DFT results

| compound | symmetry | functional | Sommerfeld coefficient γ [mJ/(mol K²)] |
|---|---|---|---|
| MoRuSi | I4mm | PBEsol+DMFT | 5.670 |